Compound	Space group	Theory	Volume of the unit cell (8 atoms) [Å³]	Volume per atom [Å³]
rock-salt ZnO	Fm-3m	PBE+D3(BJ)	79.20	9.900